Computed values

Calculations on a (011)-oriented surface of BaS₃Sn (Pnma) (S termination above Sn) with r2SCAN+rVV10 yield a computed surface electronic gap of 0.94 eV.
With r2SCAN+U, we obtain for a (010)-oriented surface of LaMoO₄ (C2/c) (2 O termination above La) a computed surface electronic gap of 0.72 eV.
With r2SCAN+rVV10, we obtain for a (101)-oriented surface of C₅H₁₀ErNO₈ (P2₁) (O (out of NO₂) termination above 2 O (out of C₂H₅O₂), a half-occupied layer of H, C, C₂H₅ (out of C₂H₅O₂), NO (out of NO₂) and 2 O) (remark: 4f levels left out) a computed surface electronic gap of 4.19 eV.
Calculations on a (11-20)-oriented surface of La₆O₁₂W (R-3) (La termination above O) with r²SCAN yield a computed surface electronic gap of 3.05 eV.
With r²SCAN, we obtain for a (10-11)-oriented surface of In₆O₁₂W (R-3) (InO₂ termination above In) a computed surface electronic gap of 2.13 eV.
Calculations on a (0001)-oriented surface of PbSnTe₂ (R-3m) (a half-occupied layer of Pb termination above Te) with r2SCAN+rVV10 yield a computed surface electronic gap of 0.52 eV.
With r2SCAN+U, we obtain for a (201)-oriented surface of Mg₄MnO₅ (C2/m) (a half-occupied layer of Mn termination above O) a computed surface electronic gap of 1.15 eV.
With r2SCAN+rVV10, we obtain for a (110)-oriented surface of Ca₅Se₄Te (I4/m) (a half-occupied layer of CaTe termination above CaSe) a computed surface electronic gap of 2.29 eV.
With r²SCAN, we obtain for the (01-18) surface of Pb2O3 (R-3) (ending in half a plane of O over Pb, half a plane of O and Pb) a computed surface electronic gap of 1.85 eV.
Calculations on the (100) surface of ZrP2S7 (Fddd) (ending in S over S and S) with r2SCAN+rVV10 yield a computed surface electronic gap of 1.55 eV.
With r²SCAN, we obtain for a (102)-oriented surface of CMg₄N₄ (Pnma) (N (out of MgCN₅) termination above C (out of MgC), Mg (out of MgC), Mg, MgN, MgCN₄ (out of MgCN₅) and 2 N) a computed surface electronic gap of 0.00 eV.
With r2SCAN+rVV10, we obtain for a (010)-oriented surface of BaSe₄SnSr (Ama2) (a half-occupied layer of Ba termination above Se) a computed surface electronic gap of 2.39 eV.
Calculations on a (110)-oriented surface of Se₄Y₂Zn (Fd-3m) (a half-occupied layer of YSe₂ termination above YZnSe₂) with r2SCAN+rVV10 yield a computed surface electronic gap of 0.26 eV.
With r²SCAN, we obtain for the (210) surface of HfOS (P213) (ending in O over OS) a computed surface electronic gap of 2.85 eV.